Simulation summary

InRhCa (Pnma, no. 62)
functional: DFT-r2SCAN
resistivity at 300 K with current parallel to a: 22 μΩ-cm
ρ (I ∥ b) at 300 K: 15 μΩ-cm
c-axis resistivity at 300 K: 19 μΩ-cm

quasi-skutterudite Sn₁₃Ir₄Ca₃
functional: DFT-r2SCAN
volume: 23.3 Å3/atom

SrRhV2O8 (P-3m1)
functional: DFT-r2SCAN
Rh 4d electron count per atom (filled states): 6.8
DOS-weighted average of E − E_F over occupied Rh 4d states: -3.48 eV
V 3d electron count per atom (filled states): 3.0
DOS-weighted average of E − E_F over occupied V 3d states: -3.79 eV
O 2p electron count per atom (filled states): 4.8
DOS-weighted average of E − E_F over occupied O 2p states: -3.05 eV

Y2MgTe4 (Imma), no spin
functional: r2SCAN+rVV10
volume: 31.8 Å3/atom

TiTl₃F₆ (Immm, no. 71)
functional: r2SCAN+U
average Bader volume per Tl atom: 31.1 Å3
average Bader volume per Ti atom: 8.0 Å3
average Bader volume per F atom: 15.7 Å3

Na₄BeN₆H₁₂ (Fdd2, no. 43)
functional: DFT-HSE06
calculated bandgap energy: 3.67 eV

CuAg₂AsO₄ (P1, no. 1)
functional: DFT-HSE06
electronic contribution to the dielectric constant: 4.58
optical index n: 2.14
n_max − n_min: 0.086
sub-bandgap reflectance: 0.132
electronic polarizability volume: 14.0 Å³ per formula unit

Rb₂MnF₄ (rubidium tetrafluoromanganate(II)) (I4/mmm, no. 139)
functional: r2SCAN+U
CBM effective mass: 0.50 mₑ

UPO₄Cl (Cmcm, no. 63)
functional: r2SCAN+U
total magnetic moment per atom: 0.29 μ_B/atom

Y2MgRh4P3 (P-4m2)
functional: DFT-r2SCAN
Y 4d partial density of states at the Fermi level per eV per Y atom: 0.50
Rh 4d partial density of states at the Fermi level per eV per Rh atom: 0.31
P 3p partial density of states at the Fermi level per eV per P atom: 0.25

Pt₃Mg₂Ca₃ (P6₃/mcm, no. 193)
functional: DFT-r2SCAN
density of states at the Fermi energy: 0.31 per eV per atom

AlAg₆F₈ (P3̄m1, no. 164)
functional: DFT-r2SCAN
VLT (10 nm film): 94 %
hyperbolic bandwidth: 0.34 eV
mean imaginary dielectric constant ε₂ due to interband transitions at wavelengths of 800 to 2500 nm: 1.3

Rb4B9S9 (P-1), (1-10) surface, ending in S over Rb
functional: DFT-r2SCAN
surface energy per unit area: 0.15 J m⁻²

Pt₅Ge (C2/m, no. 12)
functional: DFT-PBEsol
DOS near E_F (about ±0.2 eV): 0.668 states/eV per atom

Ti₃Si₄Ge₂ (C2, no. 5)
functional: DFT-r2SCAN
DOS near E_F (about ±0.2 eV): 0.382 states/eV per atom

Mn₃ZnO₇ (R3̄, no. 148), Li-on-Zn substitution, 1 in 4
functional: GAM
remark: not the ground state
total spin magnetic moment of the cell: 35 μB
maximum spin magnetic moment on a single atom: 3.059 μB